First-principles data

Calculations on Ca₂Sn₃O₈ [C2/m, #12] with DFT-HSE06 yield a largest principal value of the lattice thermal conductivity tensor at room temperature (HSE06) of 12.60 W m-1 K-1.